Computed values

ZnAl2Te3Se (P1), holes / HSE06+SOC / highest power factor over relaxation time (300 K) 11 ×10¹⁰ W/(m K² s) / highest power factor over relaxation time (600 K) 31 ×10¹⁰ W/(m K² s) / highest power factor over relaxation time (900 K) 47 ×10¹⁰ W/(m K² s)
tetragonal PtSO4 (platinum(II) sulfate) (P4_2/m, tetragonal), holes in the valence band / r2SCAN+SOC / highest power factor over relaxation time (300 K) 14 ×10¹⁰ W/(m K² s) / highest power factor over relaxation time (600 K) 21 ×10¹⁰ W/(m K² s) / highest power factor over relaxation time (900 K) 21 ×10¹⁰ W/(m K² s)
hexagonal BaGaO7YZn3 (P6_3mc, hexagonal), holes in the valence band / r2SCAN+SOC / highest power factor over relaxation time (300 K) 22 ×10¹⁰ W/(m K² s) / highest power factor over relaxation time (600 K) 38 ×10¹⁰ W/(m K² s) / highest power factor over relaxation time (900 K) 43 ×10¹⁰ W/(m K² s)
Bi6SeO12 (R-3), electrons / HSE06+SOC / highest power factor over relaxation time (300 K) 11 ×10¹⁰ W/(m K² s) / highest power factor over relaxation time (600 K) 20 ×10¹⁰ W/(m K² s) / highest power factor over relaxation time (900 K) 24 ×10¹⁰ W/(m K² s)
monoclinic SiS2 (silicon disulfide) (P2_1/c, monoclinic), holes in the valence band / r2SCAN+SOC / highest power factor over relaxation time (300 K) 20 ×10¹⁰ W/(m K² s) / highest power factor over relaxation time (600 K) 32 ×10¹⁰ W/(m K² s) / highest power factor over relaxation time (900 K) 36 ×10¹⁰ W/(m K² s)
hexagonal LiN3·H2O (P6_3/mcm, hexagonal), holes in the valence band / r2SCAN+SOC / highest power factor over relaxation time (300 K) 5.8 ×10¹⁰ W/(m K² s) / highest power factor over relaxation time (600 K) 10 ×10¹⁰ W/(m K² s) / highest power factor over relaxation time (900 K) 14 ×10¹⁰ W/(m K² s)
monoclinic La4S4Te3 (C2/m, monoclinic), electron carriers / HSE06+SOC / highest power factor over relaxation time (300 K) 35 ×10¹⁰ W/(m K² s) / highest power factor over relaxation time (600 K) 56 ×10¹⁰ W/(m K² s) / highest power factor over relaxation time (900 K) 67 ×10¹⁰ W/(m K² s)
hexagonal ordered W0.5Mo0.5Se2 (P-6m2, hexagonal), electron carriers / r2SCAN+SOC (remark: The undoped crystal's own electrons and holes change the coefficient by 10 μV/K or more up to 10¹⁸ per cm³ at 900 K, and the second set's often at heavier doping and lower temperature too. Those values hang on the gap, and on giving electrons and holes the same relaxation time. r2SCAN usually makes a gap too narrow. HSE06 gives these bands a gap of 1.30 eV) / highest power factor over relaxation time (300 K) 24 ×10¹⁰ W/(m K² s) / highest power factor over relaxation time (600 K) 54 ×10¹⁰ W/(m K² s) / highest power factor over relaxation time (900 K) 73 ×10¹⁰ W/(m K² s)
rhombohedral Cu3NaTe2 (R-3m, rhombohedral), holes in the valence band / r2SCAN+SOC (remark: The undoped crystal's own electrons and holes change the coefficient by 10 μV/K or more up to 10¹⁸ per cm³ at 600 K and up to 10¹⁹ at 900 K, and the second set's often at heavier doping and lower temperature too. Those values, of which some even have their sign reversed, hang on the gap, and on giving electrons and holes the same relaxation time. r2SCAN usually makes a gap too narrow. HSE06 gives these bands a gap of 0.79 eV) / highest power factor over relaxation time (300 K) 6.2 ×10¹⁰ W/(m K² s) / highest power factor over relaxation time (600 K) 25 ×10¹⁰ W/(m K² s) / highest power factor over relaxation time (900 K) 52 ×10¹⁰ W/(m K² s)
orthorhombic Hg(NO3)I (mercury(II) iodide nitrate) (Pnma, orthorhombic), electron carriers / r2SCAN+SOC / highest power factor over relaxation time (300 K) 9.3 ×10¹⁰ W/(m K² s) / highest power factor over relaxation time (600 K) 19 ×10¹⁰ W/(m K² s) / highest power factor over relaxation time (900 K) 25 ×10¹⁰ W/(m K² s)
C4H6ClLiN2 (Pca21), holes / HSE06+SOC / highest power factor over relaxation time (300 K) 14 ×10¹⁰ W/(m K² s) / highest power factor over relaxation time (600 K) 17 ×10¹⁰ W/(m K² s) / highest power factor over relaxation time (900 K) 16 ×10¹⁰ W/(m K² s)
triclinic C10H16Ag2I4N4 (P-1, triclinic), electron carriers / r2SCAN+SOC / highest power factor over relaxation time (300 K) 5.1 ×10¹⁰ W/(m K² s) / highest power factor over relaxation time (600 K) 7.5 ×10¹⁰ W/(m K² s) / highest power factor over relaxation time (900 K) 7.9 ×10¹⁰ W/(m K² s)
Mg(BF4)2 (C2/m), holes / r2SCAN+SOC (remark: The holes are so heavy that they may hop rather than move in bands, which the calculation assumes) / highest power factor over relaxation time (300 K) 10 ×10¹⁰ W/(m K² s) / highest power factor over relaxation time (600 K) 12 ×10¹⁰ W/(m K² s) / highest power factor over relaxation time (900 K) 12 ×10¹⁰ W/(m K² s)
cubic Au3Bi4La3 (I-43d, cubic), holes in the valence band / HSE06+SOC / highest power factor over relaxation time (300 K) 14 ×10¹⁰ W/(m K² s) / highest power factor over relaxation time (600 K) 26 ×10¹⁰ W/(m K² s) / highest power factor over relaxation time (900 K) 31 ×10¹⁰ W/(m K² s)
tetragonal BaCuFSe (P4/nmm, tetragonal), holes in the valence band / HSE06+SOC / highest power factor over relaxation time (with a coefficient of at least 100 microvolt per K, 300 K) 6.3 ×10¹⁰ W/(m K² s)
YBi(BO3)2 (R-3), holes / HSE06+SOC / highest power factor over relaxation time (300 K) 29 ×10¹⁰ W/(m K² s) / highest power factor over relaxation time (600 K) 43 ×10¹⁰ W/(m K² s) / highest power factor over relaxation time (900 K) 44 ×10¹⁰ W/(m K² s)